Compound; Space group; Theory; Remark; Result
lanthanum digermanide; Cmmm; r2SCAN; -; net magnetic moment 0.00 μB per formula unit
CoAgRu6; P2/m; WC; another spin order may be lower; net magnetic moment 1.46 μB per formula unit
La₂TcO₅; C2/c; r2SCAN; -; net moment per formula unit 0.00 μB
Pt5CuBe; P4/mmm; r2SCAN; -; magnetic moment 0.00 μB/formula unit
BiCuTe2; R-3m; HSE06; -; net magnetic moment 0.00 μB/formula unit
CsNiAsO₄; Pna2₁; r2SCAN; another spin order may be lower; net moment 2.00 μB/formula unit
NpN2; Fm-3m; HSE06; -; total spin moment 1.00 μB/formula unit
B2 cobalt monoaluminide; Pm-3m; r2SCAN; -; net magnetisation per formula unit 0.00 μB
manganese trifluoride; R-3; r2SCAN+U; -; total spin moment 4.0 μB/formula unit
Mn₃Sn; P6₃/mmc; SCAN; -; magnetic moment 3.2 μB/formula unit
Ba2Hg7Te8; P422; r2SCAN; -; net moment per formula unit 0.00 μB
MgFeGa; C2/c; r2SCAN; -; magnetic moment 0.00 μB/formula unit